First-principles data

r2SCAN meta-GGA predicts that HfGeO4 (I41/a) has an rms displacement of Hf along c at 298 K of 0.051 angstrom, an rms displacement of Hf perpendicular to c at 298 K of 0.053 angstrom, an rms displacement of Ge along c at 298 K of 0.061 angstrom, an rms displacement of Ge perpendicular to c at 298 K of 0.051 angstrom, an rms displacement of O along c at 298 K of 0.068 angstrom and an rms displacement of O perpendicular to c at 298 K of 0.069 angstrom.
r²SCAN+rVV10 predicts that C16H16BrNO (P2_1) has a H–N nearest-neighbor distance of 1.02 angstrom, a C–H nearest-neighbor distance of 1.08 angstrom, a C–O nearest-neighbor distance of 1.23 angstrom, a distance between nearest carbon atoms of 1.39 angstrom and a C–Br nearest-neighbor distance of 1.90 angstrom.
r²SCAN+rVV10 shifted to the HSE06 gap gives Cs2Li2TiSe4 (C222) a refractive index along the a axis at 589 nm of 2.26, a n (E ∥ b, λ = 589 nm) of 2.23 and a c-axis refractive index at 589 nm of 2.25.
MS2 predicts that InAl5As3Bi3 (P3m1) (remark: doubtful: it includes the strain energy of another functional's geometry) has a heat of formation of -0.1 eV atom⁻¹.
r²SCAN+rVV10 predicts that C14H6K2O18Tb2 (P-1) has an elastic stiffness C44 of 17.8 GPa, an elastic stiffness C55 of 13.5 GPa, an elastic stiffness C66 of 13.8 GPa, an elastic stiffness C14 of 2.6 GPa, an elastic stiffness C15 of 5.5 GPa and an elastic stiffness C16 of 4.5 GPa.
r2SCAN meta-GGA gives HfRuIrGa (1 0 0) (F-43m) (RuIr-terminated, with HfGa beneath and, on the other side, HfGa-terminated, with RuIr beneath) a surface energy averaged over both terminations of 2.90 J/m² and a half the trace of the mean surface stress tensor (tensile positive) of 3.8 N/m.
r²SCAN+rVV10 predicts that the LaRh(010)/CrO2(100) interface has a work of separation (WoS) of 3.11 J/m², a shortest distance across the interface of 2.33 angstrom and a Φ(film) − Φ(substrate) of -3.57 eV.
r2SCAN meta-GGA gives Sm2Ru5Ga9 (I4/mmm) a position of the reflectivity dip of 400 nm and a reflectivity at the dip wavelength of 40 %.
r²SCAN+rVV10 gives PuHCl2 (R3m) an E_hull of 0.0 meV atom⁻¹, an E_coh per atom of 4.05 eV atom⁻¹, a ρ of 6.27 g/cm^3 and an E_form (SOC) of -1.868 eV atom⁻¹.
r2SCAN meta-GGA gives MnIrZnGa (F-43m) a number of 4s electrons per gallium atom in filled states of 1.3, a Ga 4s-band center vs. EF (occupied states) of -7.96 eV, a number of 4p electrons per gallium atom in filled states of 2.8 and a Ga 4p-band center vs. EF (occupied states) of -4.36 eV.
HSE06 + SOC gives p-type conduction in monoclinic Sr2ScSbO6 a maximum power factor per unit relaxation time (PF/τ) at 300 K of 29 ×10¹⁰ W/(m K² s), a maximum power factor per unit relaxation time (PF/τ) at 600 K of 46 ×10¹⁰ W/(m K² s) and a maximum power factor per unit relaxation time (PF/τ) at 900 K of 51 ×10¹⁰ W/(m K² s).
rSCAN gives RbLiCdSe2 (I-4m2) (remark: doubtful: it includes the strain energy of another functional's geometry) a heat of formation of -1.2 eV atom⁻¹.
MACE-MPA-0 (machine-learned potential) predicts that K2TaNbO6 (Fm-3m) has a volume of 13 Å³/atom.
r²SCAN+rVV10 gives Cs2SrGeBr6 (Fm-3m) an energy separation between the two highest valence bands of 0.95 eV.
HSE06 hybrid DFT predicts that Al5Sb3Te3 (Pmm2) (+1.5% biaxial strain in the (001) plane) has a calculated VBM–CBM gap of 1.4 eV.
r2SCAN meta-GGA predicts that Na2C2O4 (P21/c) has a bulk modulus of 43 GPa.
r²SCAN + SOC gives In2GaAlTe4 (C2) (remark: The undoped crystal's own electrons and holes change the coefficient by 10 μV/K or more up to 10¹⁹ per cm³ at 600 K and up to 10²⁰ at 900 K, and the second set's often at heavier doping and lower temperature too. Those values, of which some even have their sign reversed, hang on the gap, and on giving electrons and holes the same relaxation time. r2SCAN usually makes a gap too narrow. HSE06 gives these bands a gap of 0.70 eV) a Seebeck coeff. (intrinsic, 3rd most conductive direction, 300 K) of 165 μV/K, a Seebeck coeff. (intrinsic, 3rd most conductive direction, 600 K) of 249 μV/K and a Seebeck coeff. (intrinsic, 3rd most conductive direction, 900 K) of 246 μV/K.
DFT (PBEsol) gives Y2LuAlO6 (R-3) (-1% biaxial strain in the (10-10) plane) a lowest q = 0 optical phonon frequency ν_opt (minus sign if imaginary) of 138.9 cm⁻¹, an average ε∞ of 4.354 and a polarization-averaged long-wavelength refractive index of 2.087.
r2SCAN meta-GGA gives Tm2Cu2O5 (Pna21) a maximum phonon frequency of 647 cm⁻¹, a highest zone-center longitudinal optical phonon frequency of 643 cm⁻¹, an average phonon frequency ⟨ω⟩ of 312 cm⁻¹, a first-moment Debye temperature of 599 K, a width of the largest phonon bandgap of 26 cm⁻¹ and a zero-point energy of 58.0 meV atom⁻¹.
r2SCAN meta-GGA gives NaScS2 (R-3m) a mean onsite force constant of the sodium atoms of 38 N/m, a mean onsite force constant of the scandium atoms of 134 N/m and a mean onsite force constant of the sulfur atoms of 111 N/m.
r²SCAN+rVV10 gives CaY2Te4 (P2/m) a vibrational Helmholtz energy A_vib at 50 K of 21 meV atom⁻¹, a vibrational Helmholtz energy A_vib at 100 K of 14 meV atom⁻¹, a vibrational Helmholtz energy A_vib at 200 K of -12 meV atom⁻¹, a vibrational Helmholtz energy A_vib at 298 K of -51 meV atom⁻¹, a vibrational Helmholtz energy A_vib at 600 K of -212 meV atom⁻¹ and a vibrational Helmholtz energy A_vib at 1000 K of -486 meV atom⁻¹.
r2SCAN meta-GGA predicts that VNi14Sb (P4/mmm) has a magnitude of the V spin magnetic moment with spin-orbit coupling of 0.89 μB and a total spin moment (SOC included) of 5.66 μB per formula unit.
HSE06 hybrid DFT predicts that a Te-on-As substitution complexed with an O-on-As substitution in AlAs (aluminum arsenide) (remark: the host may rearrange around O_As–Te_As(0)) has a metastable trap level Et − Ev (+/0) of 0.68 eV and a metastable trap depth Ec − Et (+/0) of 1.42 eV.
r2SCAN meta-GGA gives Ni3Cu2Zn2 (C2/m) a bandwidth of hyperbolic dispersion of 0.00 eV and an average interband contribution to Im(ε) in the 800–2500 nm range of 35.